Computed values

| crystal | space group | functional | volume of the unit cell [Å³] | number of atoms in the cell |
|---|---|---|---|---|
| monoclinic GeIBr2 | C2/m, no. 12 | optB88-vdW | 610.4 | 16 |